| formula | space group | method | result |
|---|---|---|---|
| Nd(OH)$_2$Cl | P2$_1$/m, monoclinic | r2SCAN | Fröhlich α (electrons) 3.26; E$_b$ (electron polaron) 160 meV; electron effective mass including polaronic renormalisation 1.9 m_e; hole Fröhlich coupling constant 4.08; hole polaron binding energy 200 meV; averaged LO-phonon energy E$_{LO}$ 47 meV |
| La$_5$MnOs$_3$O$_{16}$ (lanthanum manganese osmium oxide) | P-1, triclinic | r2SCAN+U | shear modulus μ 61.8 GPa; modulus of elasticity 163 GPa; Poisson ratio (ν) 0.32; ρ$_{calc}$ 8.05 g/cm³; bulk modulus 149 GPa; universal anisotropy 0.24 |
| CdGa$_2$Br$_6$ (cadmium gallium bromide) | C2/c, monoclinic | r2SCAN+rVV10 | convex hull distance ΔE$_{hull}$ 38 meV/atom; atomization energy per atom 2.68 eV per atom; ρ$_{calc}$ 4.43 g/cm³ |
| NaPuMoO$_4$(SO$_4$) | I-4, tetragonal | r2SCAN | net magnetization 0.4 μ_B/atom |